NiIr₂Ga₃ (space group No. 164) by r²SCAN -> resistivity times mean free path along worst axis 36.3 ×10⁻¹⁶ Ω m²
BaYAgTe₃ (space group No. 12) by r²SCAN+rVV10 shifted to the HSE06 gap -> computed onset above band gap 0.63 eV, onset of direct absorption at 10 per μm 2.66 eV, direct absorption at 589 nm 2.3 per μm, efficiency of an ideal solar cell 0.5 μm thick by direct absorption 17.9 %
NdMo6S8 (space group R-3) by r²SCAN -> shear modulus 48.4 GPa, Young's modulus 124 GPa, Poisson ratio 0.28, density 5.82 g/cm³, hydrostatic bulk modulus 87.9 GPa, universal anisotropy index 0.77
ordered In₀.₂Al₀.₈P₀.₂Sb₀.₈ (space group No. 82) by DD-RSH-CAM -> computed widest gap near the Fermi level 1.789 eV, computed gap between filled and empty levels 1.789 eV